When tetragonal Ti2ZnGa in No. 139 is calculated with r²SCAN, the unit cell volume is 122.3 Å³, the number of atoms in the cell is 8 and the volume per atom is 15.29 Å³.

We ran PBE+U on monoclinic SrNi2B2O7 in No. 5 and found that its unit cell volume (Z = 2) is 357.8 Å³ and its volume per atom is 14.91 Å³.

When orthorhombic Ge3SiO8 in No. 47 is calculated with r²SCAN, the unit cell volume is 107.1 Å³ and the number of formula units Z is 1.

When tetragonal Ti5FeRu4 in No. 123 is calculated with r²SCAN, the volume of the unit cell is 141.7 Å³ and the number of formula units Z is 1.